Calculated properties

YPdZn (P-62m)
functional: r2SCAN
G-modulus: 25.5 GPa
Young's modulus: 70.2 GPa
Poisson's ratio σ: 0.38
D_calc: 7.40 g/cm³
incompressibility K: 95.8 GPa
elastic anisotropy (universal index): 0.20